Within rev-vdW-DF2, KBa3F6 [R-3m] is found to have a net magnetic moment of 0.00 μB per formula unit.
ZFO [No. 74] was studied in r²SCAN+U, where its net magnetic moment equals 0.00 μB per formula unit.
C2 Cl3 N1 S2 [No. 2] was studied in PBE+D3, where its net magnetic moment equals 0.00 μB per formula unit.
Within r²SCAN+rVV10, NbPdTe4 [P4/mcc] is found to have a net magnetic moment of 0.00 μB per formula unit.